Computed values

## Ca2Ga2O5 (space group Ima2)
GW (G0W0 from r²SCAN) results
calculated minimum direct energy gap: 4.79 eV
quasiparticle renormalization factor Z at the VBM: 0.79
Z(CBM): 0.84
calculated energy gap including spin-orbit interaction: 4.79 eV
calculated direct gap Eg,dir with spin-orbit coupling included: 4.79 eV

## CsYZnTe3 (space group Cmcm)
HSE06+D3 results
calculated minimum direct energy gap: 2.06 eV
calculated energy gap including spin-orbit interaction: 1.73 eV
D_calc: 5.51 g/cm³
energy above the lowest-energy combination of other phases: -17 meV per atom
experimental value: density = 5.229 g/cm³ (orthorhombic, 153 K, calculated from X-ray cell)

## Pb3MgS4 (space group I-43m)
DFT (r2SCAN) results
calculated minimum direct energy gap: 1.30 eV
calculated energy gap including spin-orbit interaction: 0.90 eV

## Lu3O4F (space group C2)
DFT (r2SCAN) results
calculated minimum direct energy gap: 4.18 eV

## AgNiCl4 (space group P2/m)
hybrid DFT (HSE06) results
calculated minimum direct energy gap: 1.16 eV

## PdSnF6 (space group R-3)
hybrid DFT (HSE06) results
calculated minimum direct energy gap: 4.25 eV

## Cs2TlInS4 (space group I-4)
hybrid DFT (HSE06) results
calculated minimum direct energy gap: 2.29 eV
D_calc: 4.42 g/cm³

## RbReCl4 (space group Cmcm)
r²SCAN+rVV10 results
calculated minimum direct energy gap: 1.17 eV
calculated energy gap including spin-orbit interaction: 1.12 eV